Zr2PTe (No. 160) was studied in r2SCAN, where its energy above hull equals 76 meV/atom, its cohesive energy equals 5.56 eV/atom, its states at Fermi level equals 0.52 per eV per atom, its unenhanced Sommerfeld coefficient equals 4.92 mJ/(mol K²), its density equals 6.57 g/cm³ and its formation energy with spin-orbit coupling equals -1.294 eV/atom.
Measurements on NbN (NaCl type, Fm-3m) find a cohesive energy of 7.49 eV per atom. Measurements on NbN (cubic, Fm-3m) find a density of 8.47 g/cm³ (298 K). Measurements on NbN (phase not stated) find a Sommerfeld coefficient of 2.6 mJ/(mol K²) (low-temperature specific heat). Within r2SCAN, WC-type NbN (P-6m2) is found to have an energy above hull of 6 meV/atom, a cohesive energy of 6.94 eV/atom, a states at Fermi level of 0.08 per eV per atom, an unenhanced Sommerfeld coefficient of 0.40 mJ/(mol K²) and a density of 8.17 g/cm³.
A (010) slab of TaV2N (No. 12) (film 8.7 angstroms in thickness) was studied in PBEsol+DMFT, where its electronic heat capacity coefficient γ equals 7.976 mJ/(mol K²).
Within harmonic phonons (r2SCAN+U, with PBEsol+U's Born charges), momoiite (Mn3V2Si3O12) is found to have a vibrational entropy at 298 K by r2SCAN+U of 334 J/(mol K), a harmonic heat capacity at 298 K by r2SCAN+U of 348 J/(mol K), a lowest phonon among the waves that double the cell (negative if imaginary) by r2SCAN+U of 83 cm⁻¹, a ratio of the lowest phonon gap's upper edge to its lower (1 if there is no gap) by r2SCAN+U of 1.21, a highest phonon at Γ without the LO shift by r2SCAN+U of 1008 cm⁻¹ and a most imaginary phonon (negative, or 0 if there is none) by r2SCAN+U of 0 cm⁻¹.
Within r2SCAN, Ba2Mg(BO3)2 (No. 166) is found to have an isochoric heat capacity (50 K) of 36 J/(mol K), an isochoric heat capacity (100 K) of 90 J/(mol K), an isochoric heat capacity (200 K) of 154 J/(mol K), an isochoric heat capacity (298 K) of 188 J/(mol K), an isochoric heat capacity (600 K) of 239 J/(mol K) and an isochoric heat capacity (1000 K) of 260 J/(mol K).
SrNi2IrGa4 (R-3m) was studied in r2SCAN, where its energy above hull equals 101 meV/atom, its cohesive energy equals 4.13 eV/atom, its states at Fermi level equals 0.44 per eV per atom, its unenhanced Sommerfeld coefficient equals 8.40 mJ/(mol K²), its density equals 8.14 g/cm³ and its formation energy with spin-orbit coupling equals -0.428 eV/atom.
Within r2SCAN, GdAgSn (No. 186) is found to have an energy above hull of 0.0 meV/atom, a cohesive energy of 4.02 eV/atom, a states at Fermi level of 0.12 per eV per atom, an unenhanced Sommerfeld coefficient of 0.81 mJ/(mol K²), a density of 8.78 g/cm³ and a formation energy with spin-orbit coupling of -0.639 eV/atom.
Within r2SCAN, Sc3Zr3FeTe2 (No. 189) is found to have an energy above hull of 35 meV/atom, a cohesive energy of 4.87 eV/atom, a states at Fermi level of 1.03 per eV per atom, an unenhanced Sommerfeld coefficient of 21.87 mJ/(mol K²), a density of 6.09 g/cm³ and a formation energy with spin-orbit coupling of -0.603 eV/atom.
Within r2SCAN, La3Ir (No. 63) is found to have an energy above hull of 49 meV/atom, a cohesive energy of 5.21 eV/atom, a states at Fermi level of 1.25 per eV per atom, an unenhanced Sommerfeld coefficient of 11.72 mJ/(mol K²), a density of 7.91 g/cm³ and a formation energy with spin-orbit coupling of -0.473 eV/atom.
AgRuF6 (No. 148) was studied in r2SCAN, where its vibrational entropy (50 K) equals 43.2 J/(mol K), its vibrational entropy (100 K) equals 94.4 J/(mol K), its vibrational entropy (200 K) equals 176.8 J/(mol K), its vibrational entropy (298 K) equals 238.4 J/(mol K), its vibrational entropy (600 K) equals 364.0 J/(mol K) and its vibrational entropy (1000 K) equals 462.4 J/(mol K).
CaLaPt (No. 123) was studied in r2SCAN, where its energy above hull equals 8 meV/atom, its cohesive energy equals 4.78 eV/atom, its states at Fermi level equals 0.69 per eV per atom, its unenhanced Sommerfeld coefficient equals 4.89 mJ/(mol K²), its density equals 6.22 g/cm³ and its formation energy with spin-orbit coupling equals -0.844 eV/atom.
In the lab, TaB (Cmcm) shows a heat capacity of 47.34 J/(mol K) (CrB type). Within a learned potential, harmonic, at constant volume, on a structure that the potential relaxed and DFT didn't, TaB (Cmcm) is found to have a harmonic heat capacity at 298 K by a learned potential of 37.2 J/(mol K).
BaCuInF7 (No. 15) was studied in r2SCAN, where its isochoric heat capacity (50 K) equals 58 J/(mol K), its isochoric heat capacity (100 K) equals 122 J/(mol K), its isochoric heat capacity (200 K) equals 189 J/(mol K), its isochoric heat capacity (298 K) equals 217 J/(mol K), its isochoric heat capacity (600 K) equals 240 J/(mol K) and its isochoric heat capacity (1000 K) equals 246 J/(mol K).
Pd6Zn2Si (No. 189) was studied in r2SCAN, where its energy above hull equals 41 meV/atom, its cohesive energy equals 4.10 eV/atom, its states at Fermi level equals 0.36 per eV per atom, its unenhanced Sommerfeld coefficient equals 7.56 mJ/(mol K²) and its density equals 10.29 g/cm³.
Within r2SCAN, Hf2ZrTaN (No. 123) is found to have an energy above hull of 89 meV/atom, a cohesive energy of 6.98 eV/atom, a states at Fermi level of 0.53 per eV per atom, an unenhanced Sommerfeld coefficient of 6.25 mJ/(mol K²), a density of 12.06 g/cm³ and a formation energy with spin-orbit coupling of -0.754 eV/atom.
Within a learned potential, harmonic, on a structure that the potential relaxed and DFT didn't, MgCuSn (F-43m) is found to have a ratio of the lowest phonon gap's upper edge to its lower (1 if there is no gap) by a learned potential of 1.27, a zero-point energy by a learned potential of 28.9 meV per atom and a vibrational entropy at 298 K by a learned potential of 104.7 J/(mol K).